Calculated properties

formula  space group  functional  adsorption energy for NH$_3$ bound to a cationic metal or metalloid centre [eV]
ordered BaZr$_{0.75}$Ti$_{0.25}$O$_3$(100) slab  I4mm, tetragonal  r²SCAN  -1.05